First-principles data

Compound; Symmetry; Method; Result
GaAlTe5; I-4, no. 82; r2SCAN; volume of the unit cell (14 atoms) 461.5 Å³
In2PbSrGe8N14; P1, no. 1; r2SCAN; "volume of the unit cell 333.3 Å³; number of formula units Z 1; volume per atom 12.82 Å³"
V6RhGa; Pm-3; r2SCAN; "volume of the unit cell 107.0 Å³; number of atoms in the cell 8; volume per atom 13.37 Å³"
KS8; I4/mmm, no. 139; HSE06; "volume of the unit cell 574.5 Å³; number of formula units Z 2; volume per atom 31.92 Å³"
C20H20F6O4PS12; P-1; r2SCAN+D3(BJ); "volume of the unit cell (63 atoms) 736.9 Å³; volume per atom 11.70 Å³"
Zn3Cd2S3Se2; R-3m, no. 166; r2SCAN; "volume of the unit cell (hexagonal axes) 565.7 Å³; number of formula units Z 3"
InCs5S4; I-4, no. 82; r2SCAN+rVV10; "volume of the unit cell 793.2 Å³; number of formula units Z 2"
barium metatantalate; Pbam, no. 55; r2SCAN; volume of the unit cell (18 atoms) 249.5 Å³
Ta5Ti; P-6m2; PET-OMat-S (machine-learned potential); "volume of the unit cell 110.1 Å³; number of formula units Z 1"
Ga2ScYN4; R-3m, no. 166; PET-MAD-S 1.6 (machine-learned potential); volume of the unit cell (hexagonal axes, Z = 6) 533.0 Å³
Ac4Sb3; I-43d, no. 220; r2SCAN; "volume of the unit cell 1026 Å³; number of atoms in the cell 28"
Ca9TeSe2C9; P-62m, no. 189; r2SCAN; "volume of the unit cell (Z = 1) 411.9 Å³; volume per atom 19.62 Å³"
BiAlCdTe; R3m, no. 160; r2SCAN+rVV10; "volume of the unit cell (hexagonal axes) 396.6 Å³; number of atoms in the cell 12"
Ba2GeO3; P21/m, no. 11; r2SCAN; "volume of the unit cell 230.0 Å³; number of atoms in the cell 12"
HfZrN2; P-6m2; PBEsol; "volume of the unit cell (4 atoms) 46.27 Å³; volume per atom 11.57 Å³"
Cu6GdNaO8; Pm-3, no. 200; r2SCAN; "volume of the unit cell 170.4 Å³; number of formula units Z 1; volume per atom 10.65 Å³"
VSe; P63mc; PBEsol; volume of the unit cell (Z = 2) 91.97 Å³
Ag2Sc2Ba2Te5Se; Amm2, no. 38; SG4; "volume of the unit cell (24 atoms) 674.6 Å³; volume per atom 28.11 Å³"
CoNbP; Pnma, no. 62; r2SCAN; volume of the unit cell (12 atoms) 150.9 Å³
Ga4Zn5Cu; R-3m, no. 166; r2SCAN; "volume of the unit cell (hexagonal axes) 457.3 Å³; number of formula units Z 3"
Al2CuAgTe4; I-4, no. 82; r2SCAN; "volume of the unit cell (16 atoms) 464.1 Å³; volume per atom 29.01 Å³"
TiHfN2; P4/mmm, no. 123; RPBE; "volume of the unit cell 44.06 Å³; number of formula units Z 1"
Ca2PdH4; I4mm; r2SCAN; "volume of the unit cell 176.4 Å³; number of formula units Z 2; volume per atom 12.60 Å³"
Al5Co2Ta; I4/mmm, no. 139; PET-OMat-S (machine-learned potential); "volume of the unit cell (16 atoms) 221.9 Å³; volume per atom 13.87 Å³"